DFT results

crystal	space group	functional	R at λ = 450 nm [%]	R at λ = 550 nm [%]	R at λ = 633 nm [%]	R at λ = 650 nm [%]
Ru2TaIn	P4/mmm	r2SCAN	55	54	51	51
orthorhombic Mo5SiP2	Immm, No. 71	r2SCAN	52	49	51	52
Sc3RhGa3	C2/m	r2SCAN	45	49	52	52
V2Ni	Fmmm	r2SCAN	53	58	63	64
monoclinic La3Cu2Ag2	C2/m, No. 12	r2SCAN	44	54	65	66
SrMgCu	Immm	r2SCAN	62	67	69	70
tetragonal SrRhGe3	I4mm, No. 107	r2SCAN	45	45	63	65